DFT (r2SCAN) run on Pt2CuZn in Fm-3m finished: cell volume = 219.2 Å³, number of formula units Z = 4
MACE-MPA-0 (machine-learned potential) run on SnSiO4 in Pnc2 finished: volume of the unit cell = 122.1 Å³, number of formula units Z = 2, volume per atom = 10.17 Å³
DFT (r2SCAN) run on Ba3MgMn6Cu2As6Te2 in P3m1 finished: unit cell volume (Z = 1) = 484.6 Å³, volume per atom = 24.23 Å³
MACE-MPA-0 (machine-learned potential) run on TaWGe2 in P4/mmm finished: unit cell volume = 68.46 Å³, number of atoms in the cell = 4
r²SCAN+D4 run on ZnAlSbI in P-3m1 finished: unit-cell volume (8 atoms) = 252.7 Å³, volume per atom = 31.59 Å³
DFT (r2SCAN) run on LaNbO4 in I41/a finished: volume of the conventional unit cell = 339.8 Å³, number of formula units Z = 4, volume per atom = 14.16 Å³
PET-OMAD-S (machine-learned potential) run on TiRe in Cmmm finished: unit cell volume (4 atoms) = 59.10 Å³
DFT (r2SCAN) run on Li4ICl3 in Pmn2_1 finished: cell volume = 371.0 Å³, number of formula units Z = 2
DFT (PBEsol) run on LiSbTe2 in R-3m finished: unit cell volume (hexagonal axes, Z = 3) = 328.4 Å³
PBE+D3(BJ) run on AuAlSSe in P3m1 finished: cell volume V (4 atoms) = 93.13 Å³, volume per atom = 23.28 Å³
DFT (PBEsol) run on AlNO4 in P6_3mc finished: cell volume V = 176.4 Å³, number of atoms in the cell = 12, volume per atom = 14.70 Å³
optB88-vdW run on WMoS4 in Pmma finished: unit cell volume = 221.9 Å³, number of formula units Z = 2
DFT (PBEsol) run on CsVAs2 in Fd-3m finished: volume of the conventional unit cell (Z = 8) = 1139 Å³
DFT (PBEsol) run on Sc2MnNi3 in P63/mmc finished: unit-cell volume (12 atoms) = 163.0 Å³
LAK run on antiperovskite Y3TlC in Pm-3m finished: cell volume (Z = 1) = 122.5 Å³
PET-MAD-S 1.6 (machine-learned potential) run on AuZn5 in P4/mmm finished: unit-cell volume (6 atoms) = 89.46 Å³
DFT (r2SCAN) run on Li2Nb2OsIrGa2 in P-4m2 finished: unit cell volume (Z = 1) = 115.4 Å³, volume per atom = 14.43 Å³
PBE+D3 run on zinc silicon nitride in R3m finished: unit cell volume (hexagonal axes) = 127.8 Å³, number of formula units Z = 3
PET-OMat-S (machine-learned potential) run on MgCd2Zn2CoO6 in Cm finished: cell volume (Z = 2) = 330.3 Å³
DFT (r2SCAN) run on Zr6RuN4 in Cmcm finished: cell volume V = 626.6 Å³, number of formula units Z = 4
DFT (r2SCAN) run on B2 ruthenium monoaluminide in Pm-3m finished: conventional cell volume = 26.51 Å³, number of atoms in the cell = 2, volume per atom = 13.26 Å³
PET-MAD-S 1.6 (machine-learned potential) run on molybdenum monoarsenide in I4_1md finished: conventional cell volume (8 atoms) = 129.9 Å³
PBE+D3(BJ) run on Hf3S4Se2 in P-3m1 finished: cell volume V (9 atoms) = 201.6 Å³
DFT (r2SCAN) run on Pt2CuGa in Pmmm finished: cell volume (4 atoms) = 55.78 Å³
Stillinger-Weber (force field) run on ordered ZnTe0.75S0.25 in P1 finished: volume of the conventional unit cell = 208.8 Å³, number of atoms in the cell = 8
r²SCAN+rVV10 run on K2HgSnS4 in C2 finished: volume of the unit cell = 428.6 Å³, number of formula units Z = 2
r²SCAN+rVV10 run on 1T-VSe2 in P-3m1 finished: volume of the unit cell (3 atoms) = 61.77 Å³
DFT (r2SCAN) run on silicon(IV) iodide in Pa-3 finished: unit-cell volume = 1864 Å³, number of atoms in the cell = 40
DFT (PBEsol) run on MgSc3Co2 in P4/mmm finished: cell volume V = 104.7 Å³, number of formula units Z = 1, volume per atom = 17.45 Å³
hybrid DFT (HSE06) run on Ti3Pt2NiAl3 in P-62m finished: unit cell volume = 134.9 Å³, number of atoms in the cell = 9
DFT-LDA run on zinc-blende GaP in F-43m finished: unit-cell volume (8 atoms) = 156.3 Å³, volume per atom = 19.54 Å³
HSE12s run on Pd3Se4 in C2/m finished: volume of the unit cell (Z = 2) = 272.3 Å³